{"compound": "In4GaAsSb4", "space_group": "Cm", "method": "PBEsol", "unit cell volume (20 atoms) [Å³]": 639.6}
{"compound": "W2VCr2N5", "space_group": "R3m", "method": "PBEsol", "remark": "doubtful", "unit cell volume (hexagonal axes, Z = 3) [Å³]": 274.5}
{"compound": "AgCaCl3 (silver calcium chloride)", "space_group": "Cmcm, no. 63", "method": "r2SCAN", "unit cell volume [Å³]": 479.8, "number of formula units Z": 4}
{"compound": "CrV2ZnN (chromium vanadium zinc nitride)", "space_group": "P4/mmm, no. 123", "method": "SevenNet-0 (machine-learned potential)", "unit cell volume (5 atoms) [Å³]": 58.52}
{"compound": "Hf2ZrTiN4Br4", "space_group": "Fmm2, no. 42", "method": "PBE+D3(BJ)", "unit cell volume (48 atoms) [Å³]": 978.8}
{"compound": "MnVO3 (manganese vanadium oxide)", "space_group": "R3c, no. 161", "method": "PBEsol", "remark": "doubtful: two programs disagree under PBEsol", "unit cell volume (hexagonal axes) [Å³]": 298.2, "number of atoms in the cell": 30}
{"compound": "Ag3Cu2Al3 intermetallic", "space_group": "R3m, no. 160", "method": "EAM (force field)", "unit cell volume (hexagonal axes, Z = 3) [Å³]": 379.0, "volume per atom [Å³]": 15.79}
{"compound": "BaMgGe (barium magnesium germanide)", "space_group": "P4/nmm, no. 129", "method": "r2SCAN", "unit cell volume [Å³]": 172.4, "number of atoms in the cell": 6}
{"compound": "V2BS", "space_group": "P63/mmc, no. 194", "method": "r2SCAN", "unit cell volume [Å³]": 92.16, "number of atoms in the cell": 8}
{"compound": "full-Heusler FeCo2Ga", "method": "PET-OMat-S (machine-learned potential)", "unit cell volume (16 atoms) [Å³]": 187.2, "volume per atom [Å³]": 11.70}
{"compound": "LaIrGe2", "space_group": "Cmcm", "method": "PET-OMAD-S (machine-learned potential)", "unit cell volume (Z = 4) [Å³]": 327.6}
{"compound": "RbSnBr3 (rubidium tin bromide)", "space_group": "P4/mbm, no. 127", "method": "r2SCAN+rVV10", "unit cell volume (Z = 2) [Å³]": 366.3}
{"compound": "pyrite-type GeN2", "method": "MACE-MPA-0 (machine-learned potential)", "unit cell volume (Z = 4) [Å³]": 108.7}
{"compound": "RbBeAs (rubidium beryllium arsenide)", "space_group": "C2/m, no. 12", "method": "r2SCAN+rVV10", "unit cell volume (Z = 4) [Å³]": 311.9}
{"compound": "BaHfSb2O8", "space_group": "C2/m, no. 12", "method": "r2SCAN", "unit cell volume (24 atoms) [Å³]": 407.5}
{"compound": "PdAg2Sn4 intermetallic", "space_group": "C2/m, no. 12", "method": "OFR2", "unit cell volume [Å³]": 306.6, "number of atoms in the cell": 14}